DFT results

With r2SCAN with HSE06 band edges, we obtain for a vacancy on the oxygen sublattice in Li6 Nb2 O7 in P1̄ (Wyckoff 2i, at 0.0 0.48 0.23 in direct coordinates) (remark: further charges may be stable; By its imaginary polar vibration the perfect crystal would distort at 0 K, and these numbers are for the undistorted form) a unpaired electrons (charge +2) of 0.00, a unpaired electrons (charge 0) of 0.00 and a unpaired electrons (charge -1) of 1.
Calculations on Ag1 Cu2 P1 Se4 in I4̄2m with PET-MAD-S 1.6+D3(BJ) (machine-learned potential) yield a shear modulus (Hill average) of 19.43 GPa, a Young's modulus (Hill average) of 52.98 GPa, an elastic constant C11 of 87.54 GPa, an elastic constant C12 of 60.73 GPa, an elastic constant C13 of 54.32 GPa and an elastic constant C33 of 72.75 GPa.
Calculations on Au1 Bi2 Sn1(100) surface in Pmmn (7.8 Å slab) with HSE06 hybrid DFT (remark: doubtful: it includes the strain energy of another functional's geometry) yield a surface energy of 0.40 J/m2.
Calculations on C12H12IN3O in P-1 with r2SCAN+rVV10 yield a distance to the next valence band of 0.11 eV.